First-principles data

Crystal  Space group  System  Theory  Remark  Result
V₄MoMn₅  P4/mmm  -  r2SCAN meta-GGA  -  mean net atomic charge of V from Bader analysis 0.60 e; mean net atomic charge of Mo from Bader analysis -0.07 e; mean net atomic charge of Mn from Bader analysis -0.47 e
a-SnO₂-ZnO-Ga₂O₃-GeO₂ (molar ratio 70.2:16:6.4:7.4)  -  -  r2SCAN+rVV10  a learned potential made the glass  mass per unit volume 6.174 g/cm^3; tensile modulus 118.959 GPa; cation coordination number (mean) 5.395; average bond length 2.023 angstrom; energy of formation -1.751 eV per atom
Pb₂HgSeTe₂  Imm2  -  HSE06 hybrid DFT  -  formation energy -0.3 eV per atom
CaSc₂Co₉  R3̄m  -  r2SCAN meta-GGA  -  V/N 14 A^3/atom
Li₄ZnH₆  Cc  -  r2SCAN meta-GGA  -  electron effective mass for density of states calculations 4.0 m_e; CB effective density of states at 300 K 2e+20 per cm³; gap to the next-higher conduction band 0.01 eV; m_h 1.7 m_e; valence band DOS mass 5.3 m_e; 300 K effective density of valence-band states N_V 3.1e+20 per cm³
Mg2Hg2Te3I2  P-3m1  -  r2SCAN+rVV10  -  modulus of rigidity (G) 6 GPa; tensile modulus 17 GPa
GaAlN₂  P3m1  -  r2SCAN meta-GGA  -  LTC in the direction of easiest heat flow at 300 K from the phonon Boltzmann equation at the r2SCAN level 213.26 W/mK
Zn₀.₆₂₅Cd₀.₃₇₅Te/Hg₀.₄₃₇₅Cd₀.₅₆₂₅S₀.₅₆₂₅Se₀.₄₃₇₅ interface (substrate: GaSb(001))  -  -  HSE06+SOC  -  conduction band offset ΔE_c (positive if lower in the first layer) -1.489 eV; valence band offset ΔE_v (positive if lower in the second layer) 0.751 eV; computed band gap of the first layer 1.615 eV; computed band gap of the second layer 0.877 eV
BiMg₂VO₆  Pnma  -  r2SCAN+rVV10  -  low-frequency dielectric constant 12
CdMnO₃  R3̄c  -  r2SCAN+U  -  magnetic moment per atom 0.0 Bohr magnetons per atom
CdZnTe₂ (110)/Ti₃Sb interface  -  -  r2SCAN meta-GGA  -  interfacial energy 0.48 J/m²
AlGa  R-3m  -1.5% biaxial strain in the (0001) plane, other dimensions held  MACE-MPA-0 (machine-learned potential)  without LO-TO splitting  highest optical phonon frequency at Γ 234 1/cm